Simulation summary

## Ag₂CdSiTeS₃ in Cm, (001) slab
r2SCAN+rVV10 results
E_surf: 0.43 J/m2

## BaAuZn₂Ge in I4mm
r²SCAN results
phonon energy ħω below which 50% of the resistivity ρ(77 K) arises: 7.3 meV

## In₃Al₂As₅ in R3m
PET-OMat-S (machine-learned potential) results
volume per atom: 27.1 A^3/atom

## Cs2NaVF6 in C2/m
r2SCAN+U results
r.m.s. amplitude of vibration of cesium parallel to the a axis at 298 K: 0.124 Å
root mean square displacement (RMSD) of Cs along the crystallographic b axis at 298 K: 0.123 Å
√⟨u_c²⟩ of Cs at 298 K: 0.135 Å
r.m.s. amplitude of vibration of sodium parallel to the a axis at 298 K: 0.118 Å
root mean square displacement (RMSD) of Na along the crystallographic b axis at 298 K: 0.117 Å
√⟨u_c²⟩ of Na at 298 K: 0.110 Å

## Li₂NiCl₅ in Cmcm
r2SCAN+U+rVV10 results
formation energy: -1.30 eV atom⁻¹

## BaSrS₂ in P6₃/mmc
r2SCAN+rVV10 results
electric field gradient V_zz at Ba: -9.29 ×10²¹ V/m²
Ba quadrupolar asymmetry parameter η_Q: 0.00
size of the Ba NMR quadrupolar coupling C_Q: 53.0 MHz
max. NQR freq. (Ba): 26.5 MHz
electric field gradient V_zz at Sr: 0.58 ×10²¹ V/m²
Sr quadrupolar asymmetry parameter η_Q: 0.00

## MgLa2TiO6 in C2/m
HSE06+BSE results
remark: doubtful
E_b (lowest direct exciton): 0.765 eV
optical gap (lowest bright exciton): 4.507 eV
refractive index at 589 nm including excitonic effects: 2.274

## La₄Pd₃Au in Pmm2
r²SCAN results
11 component of the elastic stiffness tensor in Voigt notation: 90.0 GPa
12 component of the elastic stiffness tensor in Voigt notation: 54.8 GPa
13 component of the elastic stiffness tensor in Voigt notation: 58.5 GPa
22 component of the elastic stiffness tensor in Voigt notation: 90.4 GPa
23 component of the elastic stiffness tensor in Voigt notation: 68.4 GPa
33 component of the elastic stiffness tensor in Voigt notation: 86.3 GPa

## Sr₂Co₅B₄ in Fmmm
r²SCAN results
saturation magnetization: 0.035 T
Fermi-level spin polarization: -25 %

## Pt(311)/GaN(101̄0) contact with an interfacial H interstitial, sheet concentration of 0.67×10¹⁴ atoms/cm²
r²SCAN results
remark: the contact is strongly strained; the reference site may not be converged; an idealized interface; this method failed its lab check on Si and Ge
dopant energy at the interface relative to that in bulk GaN: -2.60 eV
segregation energy relative to bulk platinum: -1.69 eV

## O3-NaRhO2 in R-3m, Cl on O's site
r2SCAN with HSE06 band edges results
remark: further charges may be stable
E(0/+) - E_VBM: 2.11 eV
E_CBM - E(0/+): 1.11 eV

## Pt₃Au in R3̄m
r²SCAN results
ε″ (interband, 3 eV): 11
ε″ (interband, 5 eV): 4.5

## TeSe₂ in C2
HSE06 results
high-frequency dielectric constant: 13.4
refractive index n: 3.66
linear birefringence: 0.889
sub-bandgap reflectance: 0.325
electronic contribution to the polarizability: 16.6 Å³ per formula unit

## YRh₃ in P6₃/mmc
r²SCAN results
Fermi-level density of states: 0.81 per eV per atom

## interface between Rh and GaAs(001)
r2SCAN with HSE06 band edges results
remark: this method failed a lab check: a barrier's change between two contacts on one III–V crystal; this method failed a lab check: a barrier's change between two nitrides or other such compounds on Si or Ge
Schottky barrier height for electrons: 0.69 eV
Schottky barrier height for holes: 0.54 eV
experimental value: Rh on GaAs: Schottky barrier for electrons = 0.9 eV ((100) face, n-type, air-exposed surface, interfacial reaction likely)

## Cs₂CdSn₃Se₈ in P2₁2₁2₁, Li_{Cd}, optimal growth conditions for forming the defect
r2SCAN+rVV10 with HSE06 band edges results
remark: further charges may be stable
formation energy ΔE_f with the Fermi level at the center of the bandgap: 0.55 eV